Calculated properties

formula, symmetry, system, measured, method, remark, result
Bi2 Se1 Te2, C2/m, -, -, rVV10, -, atomic volume 34.1 Å^3/atom
Mg4 Mn1 Se1 Te4, I4̄, -, -, r2SCAN+rVV10, -, maximum phonon frequency 302 cm-1; highest zone-centre LO frequency 295 cm-1; arithmetic mean of the phonon frequencies 159 cm-1; equivalent Debye temperature for the first phonon frequency moment 306 K; largest gap in the phonon spectrum 52 cm-1; energy of zero-point lattice vibrations 29.6 meV/atom
TiNbC, R-3m, -, -, DFT-r2SCAN, -, "perceptual lightness L* 75; CIE a* 0.00; CIELAB b* (+ yellow, − blue) 1; C* (CIELAB color) 1"
Ge1 Hf2 O8 Si1, Cmm2, "substitutional Nb on the Hf site (Nb_{Hf}) (site 1 of 2), 1/8 substitution", -, DFT-PBEsol, -, M_tot per cell 1 μ_B
green phase BaY₂CuO₅, -, -, -, r2SCAN+U, -, average copper spin moment with its induced spin polarisation included 1 μ_B
Al4 Cu1 Ru1, C2/m, -, -, BEEF-vdW, -, DOS near E_F (about ±0.2 eV) 0.229 states/eV per atom
Co2 Cr1 O24 P6 V3, P1, -, -, r2SCAN+U, -, atomic volume 11.9 Å^3/atom
B3 Mo1 V1, Cmcm, -, -, DFT-r2SCAN, -, modulus of elasticity in shear 228 GPa; elastic modulus 548 GPa; Poisson ratio 0.20; density 6.76 g/cm³; bulk modulus under hydrostatic loading 307 GPa; universal elastic anisotropy index 0.06
Cs2 I6 Li1 Mn1, P3̄m1, -, -, DFT-r2SCAN, -, atomic volume 40.1 Å^3/atom
Ag2Au3, P4/m, -, -, DFT-r2SCAN, -, electronic DOS at the Fermi energy 0.25 per eV per atom
Nb2 Ni3 S8, Pbam, -, -, DFT-r2SCAN, -, energy above hull (E_hull) 0.0 meV/atom; cohesive energy 4.74 eV atom⁻¹; density 4.18 g/cm³
Cd2Sn2AsP3, C2, "C on P's site, site 2b at 0 0.75 0.5, in the growth that favours it most", -, r2SCAN+rVV10 with HSE06 band edges, -, E_form (E_F at midgap) 2.65 eV
Ge5 Sn1 Y8, I4̄, -, -, DFT-r2SCAN, -, electronic DOS at the Fermi energy 0.070 per eV per atom
Li6 Np1 O6 Rb1, R3̄m, -, -, DFT-r2SCAN, -, magnetic polarization J 0.15 T
(100)-oriented O6 Ta2 V1 surface, P4₂/mnm, "outermost layer 2 O, subsurface O, from the bulk band edges", -, r2SCAN+U, -, conduction band minimum below the vacuum level 5.04 eV
(210)-oriented ReO3-type AlF₃ surface, -, "outermost layer half a layer of AlF₂, subsurface F, from the bulk band edges", -, DFT-r2SCAN, -, conduction band minimum below the vacuum level 3.33 eV
baddeleyite-type HfO₂, -, defect pair of substitutional Zr on the Hf site and substitutional Y on the Hf site (Zr_{Hf}–Y_{Hf}), -, DFT-HSE06, -, total spin moment for q = +1 2 μ_B; total spin moment for q = 0 1 μ_B; total spin moment for q = -1 0 μ_B
O1 Sc2 Y1 Zr1, P4/mmm, -, -, DFT-r2SCAN, -, main component V_zz of the EFG tensor at Y -4.29 ×10²¹ V/m²; EFG asymmetry parameter η at the Y site 0.25; main component V_zz of the EFG tensor at Sc -2.76 ×10²¹ V/m²; EFG asymmetry parameter η at the Sc site 0.08; Sc NQCC (absolute value) 14.7 MHz; position of the highest-frequency peak in the scandium NQR spectrum 3.14 MHz
Dy6 Ni2 Sn1, Immm, -, -, DFT-r2SCAN, -, total DOS at the Fermi energy calculated with SOC 0.84 per eV per atom
K4 Pu3 S8 Zr1, R3̄m, -, -, r2SCAN+rVV10, -, electronic DOS at the Fermi energy 0.53 per eV per atom
Sr2ZnAsSb, Cmc21, -, -, N12-SX, -, calculated minimum direct band gap 1.387 eV
SrI2, Fm-3m, type: rutile, -, the RPA on a second structure type (on r2SCAN's orbitals), -, "random phase approximation (RPA) energy difference, rutile type minus this structure -11 meV/atom; abs(E_RPA − E_RPA(rutile-type)) 11 meV/atom"
TlGaSe2, I4/mcm, "(100) surface, 11.9 Å film", -, WC, doubtful: it includes the strain energy of another functional's geometry, specific surface energy 0.23 J/m²
ZB InP, -, "substitutional Bi on the In site (Bi_{In}), 1/16 substitution", undoped InP (F-43m): band gap = 1.35 eV (300 K), TASK, -, calculated largest energy gap near the Fermi level 1.151 eV; calculated energy gap between occupied and unoccupied states 1.151 eV
Br9 Cr2 Cs3 Na1, P3̄m1, -, -, DFT-HSE06, -, largest absolute integrated magnetization in any Cr atomic sphere 3.28 μ_B
Hf3NbGa2N2, P3m1, -, -, DFT-r2SCAN, -, formation energy -1.10 eV atom⁻¹
Ag1 Pt6 Ta1, P4/mmm, -, -, DFT-r2SCAN, -, modulus of elasticity in shear 83.2 GPa; elastic modulus 224 GPa; Poisson ratio 0.35; density 19.4 g/cm³; bulk modulus under hydrostatic loading 244 GPa; universal elastic anisotropy index 0.30
F4 K1 Mo1, P1̄, -, -, r2SCAN+U, -, conduction-band effective mass 1.70 mₑ
As1 Cl6 K2 Na1, R3̄, -, -, r2SCAN+rVV10, -, formation energy -1.69 eV atom⁻¹
LaPbSbO6, P312, -, -, LMBJ, doubtful, hole effective mass (harmonic mean over directions) 3.008 mₑ
Li1 O3 Os1, R3̄c, -, -, DFT-r2SCAN, -, Néel temperature T_N 677 K; mean-field estimate of the ordering temperature 883 K; T_CW -798 K; magnon bandwidth 270 meV; max. magnon speed 84 km/s
KLiTeCl6, P312, -, -, r2SCAN+rVV10, -, atomic volume 28.1 Å^3/atom